{"formula": "Na₂UO₄", "sg": "Pbam, orthorhombic", "xc": "r²SCAN shifted to the HSE06 gap", "energy at which direct absorption first reaches 1 per micrometre [eV]": 3.97, "calculated absorption threshold measured from the band-gap energy [eV]": 0.13, "energy at which direct absorption first reaches 10 per micrometre [eV]": 4.78, "direct optical absorption coefficient α at λ = 589 nm [per μm]": 0.00, "theoretical maximum power conversion efficiency of a 0.5 μm thick solar cell from direct absorption [%]": 0.0}
{"formula": "rutile MnF₂", "xc": "PBE", "calculated smallest direct gap [eV]": 2.29, "measured": "band gap = 9.0 eV (rutile)"}
{"formula": "Ca₂PtAl₃", "sg": "R-3m, rhombohedral", "xc": "r2SCAN", "reflectance at a wavelength of 450 nm [%]": 62, "reflectance at a wavelength of 550 nm [%]": 67, "reflectance at a wavelength of 633 nm [%]": 67, "reflectance at a wavelength of 650 nm [%]": 68}
{"formula": "Ba8Pt3P", "sg": "R-3m", "xc": "r²SCAN+rVV10", "C11 [GPa]": 33.2, "C12 [GPa]": 14.1, "C13 [GPa]": 8.9, "C33 [GPa]": 19.1, "C44 [GPa]": 3.5, "C14 [GPa]": 1.6}
{"formula": "Li₈Pb₃", "sg": "R-3m, rhombohedral", "xc": "r2SCAN", "density of states at the Fermi level [per eV per atom]": 0.19}
{"formula": "L12 PdCu₃", "xc": "r2SCAN", "average atomic basin volume of palladium from Bader analysis [Å3]": 15.6, "average atomic basin volume of copper from Bader analysis [Å3]": 11.3}
{"formula": "MnPd₁₅Sn₄", "sg": "P4/mmm, tetragonal", "xc": "r²SCAN with spin–orbit coupling", "magnetization due to electron spin [T]": 0.18}
{"formula": "HfNbRu₂", "sg": "Pmma, orthorhombic", "xc": "r2SCAN", "average QTAIM charge of Hf [e]": 1.58, "average QTAIM charge of Nb [e]": 1.11, "average QTAIM charge of Ru [e]": -1.35}